First-principles data

HSEsol predicts that orthorhombic ZnFeNiO₄ (space group Imma, no. 74) has a total magnetic moment of 0.00 μB/formula unit. r2SCAN+rVV10 predicts that Fe3VS4 (space group P63mc) has a M_tot per f.u. of 0.00 μB.